Calculated properties

formula & space group & case & functional & remark & result \\
\hline
C4N6 & Cmce & - & r2SCAN+rVV10 & - & energy above the convex hull 712 meV/atom; cohesive energy (E$_{coh}$) 5.28 eV/atom; volumetric mass density 1.65 g/cm3 \\
Sr2PtGa3 & Pmm2 & - & r2SCAN meta-GGA & - & N(E$_F$) with SOC 0.54 per eV per atom \\
SnGa$_3$Ca$_2$ & Cm & - & r2SCAN meta-GGA & - & bandgap calculated with spin–orbit coupling (SOC) 0.00 eV \\
HP-clinoenstatite MgSiO$_3$ & - & P at the Si position & r2SCAN with HSE06 band edges & - & N$_{unpaired}$ (q = +1) 0.00; N$_{unpaired}$ (q = 0) 1; N$_{unpaired}$ (q = -1) 0.00 \\
SiSe & C2 & - & r2SCAN+rVV10 & - & interband imaginary permittivity ε″ at 3 eV 1.3; interband imaginary permittivity ε″ at 5 eV 11 \\
Sn3Te4 & R-3m & -0.75% biaxial strain in the (0001) plane & LAK & - & N(E) within ~0.2 eV of E$_F$ 0.189 states/eV per atom \\
kiddcreekite (WSnCu$_6$S$_8$) & - & native S interstitial, at the allowed chemical potentials that minimize its formation energy & r2SCAN with HSE06 band edges & further charges may be stable & formation energy in the 0 charge state with the Fermi level at the valence band maximum 1.92 eV; formation energy in the -1 charge state with the Fermi level at the valence band maximum 3.57 eV \\
KIO$_4$ & I4$_1$/a & Sr at the K position & DD-RSH-CAM & further charges may be stable & transition level ε(+/0) measured from the VBM 6.21 eV; transition level ε(+/0) measured down from the CBM 1.28 eV \\
Sr3Zr2O5S2 & Cmc21 & - & the study of doping limits (r2SCAN, against HSE06's band edges) & - & E$_F$ − E$_V$ at the p-type doping limit 0.67 eV; n-type doping limit below the CBM 0.03 eV \\
Mn$_2$Nb$_4$Ge & Cmmm & double counting: fixed, bands: r2scan, kelvin: 600 & r2SCAN+DMFT at 600 K with a fixed double counting & - & percentage of magnetic-ion-derived states at the poorer edge of the DMFT gap E$_g$, reported as 0 if E$_g$ is zero or set by a wide band 0.00 % \\
ordered Sr$_{0.5}$Ca$_{0.5}$Se & P4/nmm & native Se interstitial & r2SCAN+rVV10 with HSE06 band edges & - & full width at half maximum of the emission band at 300 K for electron capture at charge +1 0.33 eV \\
AgYAs & P6$_3$/mmc & - & DFT (PBEsol) & - & compression modulus 87 GPa \\
ScCsP$_2$Se$_7$ & C2 & - & r2SCAN+rVV10 shifted to the HSE06 gap & - & long-wavelength refractive index 2.44; clamped-ion dielectric permittivity ε(∞) 5.94; real part of the complex refractive index at 589 nm 2.68; optical anisotropy Δn in the long-wavelength limit 0.153; Δn at 589 nm 0.288; direct-transition absorption onset at α = 1 × 10⁴ cm⁻¹ 2.43 eV \\
AuTiZr$_2$ & P4/mmm & +1.6% isotropic strain within the (100) plane & r2SCAN meta-GGA & - & lattice constant c 8.210 Å; volumetric mass density 8.711 g/cm3; nearest-neighbor distance averaged over all atoms 3.022 Å; shortest Au–X distance (X in the first shell) 3.015 Å; longest Au–X distance (X = first-shell neighbor) 3.200 Å; out-of-plane strain normal to (100) -1.584 % \\
Cd$_2$SrRb$_2$S$_4$ & C2/m & -1% isotropic strain within the (001) plane & HSE06 hybrid DFT & - & calculated E$_{gap}$ 2.82 eV \\
NbCaO$_4$(1 1 0) & P-1 & O-terminated, with O and CaNb beneath & r2SCAN meta-GGA & - & calculated E$_g$,surf 3.26 eV \\